First-principles data

HSE06 run on Al₄GeS₇ (space group #31) finished: theoretical VBM–CBM gap = 3.65 eV
SevenNet-0 (machine-learned potential) run on YScCu2Ga2 (space group P-3m1) finished: bulk elastic modulus = 81 GPa
r²SCAN run on In₄AlPAs₄ (space group #8), -1% biaxial strain in the (001) plane finished: d_max from P to its first coordination shell = 2.571 Å, (001) out-of-plane strain = 0.887 %
r²SCAN+rVV10 run on RaAl₂S₄ (space group #66) finished: formation energy relative to the convex hull = 0.0 meV atom⁻¹, E_coh = 4.77 eV atom⁻¹, mass density = 3.65 g cm⁻³, SOC-corrected formation energy = -1.705 eV atom⁻¹
r²SCAN run on TiSi₁₅C₁₆ (space group #217) finished: G-modulus = 178 GPa, Young modulus = 422 GPa
r²SCAN+rVV10 run on Nb₄SiSb₂ (space group #140) finished: heat of formation = -0.54 eV atom⁻¹
HSE06+BSE run on K₃LuH₂F₄ (space group #12), on the lattice of K3ScH2F4 (remark: doubtful) finished: ground-state direct-exciton binding energy = 2.191 eV, spectral position of the lowest-energy bright exciton = 3.527 eV, real part of the complex refractive index at 589 nm with excitonic effects = 1.677
r²SCAN run on NaBaLaH₆ (space group #143) finished: heat of formation = -0.56 eV atom⁻¹